First-principles data

When Dy5Tc2O12 (space group C2/m) is calculated with r2SCAN meta-GGA, the hole eff. mass (2° from a) is 2.2 m0, the hole effective mass along b is 9.0 m0 and the mh* (2° from c*) is 10 m0.

We ran r2SCAN meta-GGA on HfTaFe2 (space group P4/mmm) and found that its interband ε2 at 0.5 eV is 55, its interband ε2 at 0.75 eV is 26, its interband ε2 at 1 eV is 26, its interband ε2 at 1.25 eV is 26, its interband ε2 at 1.5 eV is 23 and its interband ε2 at 2 eV is 24.

When La5Ge2Se2 (space group Cmce) is calculated with r2SCAN+rVV10, the number of electrons in occupied 5d states per La atom is 2.2, the DOS-weighted average of E − EF over occupied La 5d states is -2.12 eV, the number of electrons in occupied 4f states per La atom is 0.1, the DOS-weighted average of E − EF over occupied La 4f states is -1.84 eV, the number of electrons in occupied 4s states per Ge atom is 1.3 and the DOS-weighted average of E − EF over occupied Ge 4s states is -8.04 eV.

When the point defect La_Ca in Ca2Ge (space group Pnma) (4c position, (x, y, z) = (0.02, 0.25, 0.18)) is calculated with HSE06 hybrid DFT, the (1+/0) defect level above the top of the valence band is 0.74 eV and the donor ionization energy (1+/0) is 0.00 eV.

When RbBiZnS3 (space group P21/m) is calculated with r2SCAN+rVV10, the calculated minimum direct band gap with spin-orbit coupling is 1.84 eV.

We ran r2SCAN+rVV10 on MgHg2Se3 (space group Imm2) and found that its E_hull is 36 meV per atom, its cohesive energy is 2.52 eV atom⁻¹, its mass density is 6.56 g/cm³ and its formation energy with SOC is -0.632 eV atom⁻¹.

When Fe4Ti2SiGe (space group P4/mmm) (3:3 superlattice) is calculated with PET-OMat-S+D3(BJ) (machine-learned potential), the V/N is 11.4 Å^3/atom.

When Ag2MgSiTe4 (space group I-42m) is calculated with r2SCAN+rVV10, the E_form is -0.29 eV atom⁻¹.

When Ba4Zr3Sn5O20 (space group R-3m) is calculated with r2SCAN meta-GGA, the mass density is 6.51 g/cm³ and the cohesive energy is 5.80 eV atom⁻¹.

When the BaZr4(PO4)6 (0001) surface (space group R-3) (outermost layer Zr, subsurface 3 O, from the bulk band edges) is calculated with HSE06 hybrid DFT, the surface electron affinity is 3.04 eV.

When AlTaN2 (space group P6_3/mmc) is calculated with r2SCAN meta-GGA, the shear modulus of elasticity is 252 GPa and the E-modulus is 598 GPa.

When ilmenite (FeTiO3) is calculated with GGA-PBEsol, the E_form is -2.27 eV atom⁻¹. Experiment gives FeTiO3 (R-3) a formation enthalpy of -1232 kJ/mol (ilmenite, 298 K).